La2Cu4ZnGe3 (P-4m2) / HSE06 / calculated band gap 0.00 eV
Ba7Cu5 (C2/m) / r2SCAN / calculated band gap 0.00 eV
ordered SrHf0.5Ti0.5Se3 (P4mm), at 0.5 GPa / r2SCAN-L / calculated band gap 0.00 eV
ordered Hg0.4Mg0.6S0.2Se0.8 (R3m), +2.4% uniaxial strain along [0001] / HSE06 / calculated band gap 1.01 eV